Simulation summary

PBEsol+DMFT run on CoNi2Pd (space group P4/mmm, no. 123), -2% isotropic strain within the (001) plane finished: largest lasting moment of a d shell in the paramagnet = 1.286 μB, largest instantaneous moment of a d shell = 1.767 μB, mass enhancement of the quasiparticles = 2.712
r2SCAN+rVV10 run on RbZnSbTe3 (space group Cmcm, no. 63) finished: interband ε2 (3 eV) = 13, interband ε2 (5 eV) = 6.3
DFT-LDA run on ZnWS4 (space group C2/c) finished: calculated band gap = 0.00 eV
r2SCAN+U run on beta-sodium ferrite, temp. 300 K finished: frequency below which heat is carried in 100 nm grains (50%) = 84 cm-1, frequency below which heat is carried in 100 nm grains (90%) = 197 cm-1